Computed values

We ran r²SCAN+rVV10 on Pd(NO3)2 (P2_1/c, monoclinic) and found that its rms vibrational amplitude of palladium along a single axis at T = 0 K is 0.039 Å, its rms vibrational amplitude of nitrogen along a single axis at T = 0 K is 0.054 Å and its rms vibrational amplitude of oxygen along a single axis at T = 0 K is 0.065 Å.
When SrCu(OH)4·H2O (P2/c, monoclinic) is calculated with r2SCAN, the rms vibrational amplitude of strontium along a single axis at T = 0 K is 0.044 Å, the rms vibrational amplitude of copper along a single axis at T = 0 K is 0.046 Å, the rms vibrational amplitude of oxygen along a single axis at T = 0 K is 0.069 Å and the rms vibrational amplitude of hydrogen along a single axis at T = 0 K is 0.148 Å.
We ran r2SCAN on Ba3CrO6 (Cmc21) and found that its rms vibrational amplitude of barium along a single axis at T = 0 K is 0.041 Å, its rms vibrational amplitude of chromium along a single axis at T = 0 K is 0.046 Å and its rms vibrational amplitude of oxygen along a single axis at T = 0 K is 0.072 Å.
When half-Heusler TaPtGa is calculated with r2SCAN, the rms vibrational amplitude of tantalum along a single axis at T = 0 K is 0.027 Å, the rms vibrational amplitude of platinum along a single axis at T = 0 K is 0.027 Å and the rms vibrational amplitude of gallium along a single axis at T = 0 K is 0.038 Å.
When half-Heusler NbCoGe is calculated with r2SCAN, the rms vibrational amplitude of niobium along a single axis at T = 0 K is 0.031 Å, the rms vibrational amplitude of cobalt along a single axis at T = 0 K is 0.036 Å and the rms vibrational amplitude of germanium along a single axis at T = 0 K is 0.036 Å.
We ran r²SCAN+U on BaCaFeF7 (P2/c, monoclinic) and found that its rms vibrational amplitude of barium along a single axis at T = 0 K is 0.040 Å, its rms vibrational amplitude of calcium along a single axis at T = 0 K is 0.048 Å, its rms vibrational amplitude of iron along a single axis at T = 0 K is 0.041 Å and its rms vibrational amplitude of fluorine along a single axis at T = 0 K is 0.067 Å.